Computed values

crystal & space group & method & formation energy [eV/atom] \\
\hline
BaLaAgSe3 & No. 62 & r²SCAN+rVV10 & -1.84 \\